| Formula | Symmetry | Method | Remark | Result |
|---|---|---|---|---|
| ZrSn₂O₄ | P4₂/mbc | MACE-MPA-0 (machine-learned potential) | - | conventional cell volume 500.0 Å³; number of formula units Z 4 |
| ReW₃Se₈ | Pmm2 | GFN1-xTB (tight binding) | - | conventional cell volume 225.1 Å³; number of formula units Z 1; volume per atom 18.75 Å³ |
| NbSiCSn | P3m1 | rVV10 | - | conventional cell volume (Z = 3) 207.0 Å³; volume per atom 17.25 Å³ |
| cubic vanadium nitride | - | LAK | - | conventional cell volume (Z = 4) 71.01 Å³ |
| Ac2InTe | P4/mmm | DFT-r2SCAN | - | conventional cell volume 156.4 Å³; number of formula units Z 1; volume per atom 39.09 Å³ |
| AlFeGe | P4/nmm | DFT-r2SCAN | - | conventional cell volume 87.18 Å³; number of formula units Z 2 |
| ZrNbSi2 | Pmmm | DFT-r2SCAN | - | conventional cell volume 67.47 Å³; number of formula units Z 1 |
| niccolite (nickel arsenide) | - | PET-OMAD-S (machine-learned potential) | - | conventional cell volume (Z = 2) 55.88 Å³ |
| Pb₃Ba | R3̄m | WC | - | conventional cell volume (hexagonal axes) 1188 Å³; number of formula units Z 9; volume per atom 33.01 Å³ |
| V₂Ta₄N₃ | C2/m | DFT-r2SCAN | - | conventional cell volume 223.6 Å³; number of atoms in the cell 18 |
| Ga₂In₄SbP₅ | C2 | PET-OMAD-S (machine-learned potential) | - | conventional cell volume 1193 Å³; number of atoms in the cell 48; volume per atom 24.86 Å³ |
| TaRu2In | Fm-3m | MACE-MPA-0 (machine-learned potential) | - | conventional cell volume (Z = 4) 257.2 Å³ |
| In₂MgPbI₆ | R3 | r²SCAN+rVV10 | - | conventional cell volume (hexagonal axes, 30 atoms) 1224 Å³; volume per atom 40.81 Å³ |
| SrOs2As2 | I4/mmm | DFT-r2SCAN | - | conventional cell volume (Z = 2) 202.1 Å³ |
| B₁₂AsP | R3m | PET-OMAD-S (machine-learned potential) | - | conventional cell volume (hexagonal axes, Z = 3) 375.3 Å³ |
| La2CuNiSb2 | P-6m2 | PET-OMat-S (machine-learned potential) | - | conventional cell volume (6 atoms) 146.1 Å³; volume per atom 24.35 Å³ |
| ZnAg₂GeTe₄ | I4̄2m | PET-OMat-S (machine-learned potential) | - | conventional cell volume (16 atoms) 505.5 Å³; volume per atom 31.60 Å³ |
| 1T-niobium disulfide | P3̄m1 | DFT (LDA) | - | conventional cell volume (3 atoms) 53.28 Å³ |
| ScAlGe | C2/m | PET-OMAD-S (machine-learned potential) | - | conventional cell volume 212.2 Å³; number of formula units Z 4; volume per atom 17.68 Å³ |
| CdBe4S3Te2 | Imm2 | DFT-PBEsol | - | conventional cell volume (Z = 2) 381.2 Å³; volume per atom 19.06 Å³ |
| AgNa₂RbO₂ | Pnnm | DFT-HSE06 | - | conventional cell volume (12 atoms) 230.4 Å³ |
| zinc-blende gallium phosphide | - | DFT-PBEsol | - | conventional cell volume 160.7 Å³; number of atoms in the cell 8; volume per atom 20.09 Å³ |
| Sc₄Sr₃O₉ | R3̄m | DFT (LDA) | - | conventional cell volume (hexagonal axes, 48 atoms) 630.1 Å³ |
| Sc4YN5 | Immm | DFT-r2SCAN | - | conventional cell volume 241.2 Å³; number of atoms in the cell 20 |
| AlIn₂Mn₅ | I4/mmm | MACE-MPA-0 (machine-learned potential) | doubtful: it relaxed to a cell whose proportions differ from the given one's by over 8% | conventional cell volume (Z = 2) 239.9 Å³; volume per atom 14.99 Å³ |
| Cs2PbBrI5 | I4mm | DFT-r2SCAN | - | conventional cell volume (Z = 2) 819.5 Å³ |
| LiBaLaWO6 | P31c | DFT-HSE06 | - | conventional cell volume 279.6 Å³; number of formula units Z 2; volume per atom 13.98 Å³ |
| silicon disulfide (SiS₂) | P3₂21 | DFT-HSE06 | - | conventional cell volume (9 atoms) 195.9 Å³ |
| ZnSnTe₂ | P6₃mc | r²SCAN+rVV10 | - | conventional cell volume (8 atoms) 265.2 Å³ |
| NiPtRhW | I4̄m2 | DFT-HSE06 | - | conventional cell volume (Z = 2) 108.3 Å³ |
| Zn₂HgCdS₄ | Cm | SevenNet-0 (machine-learned potential) | - | conventional cell volume 372.9 Å³; number of atoms in the cell 16 |
| Cu3Au-type Pt₃Ti | - | rSCAN | - | conventional cell volume 60.43 Å³; number of formula units Z 1 |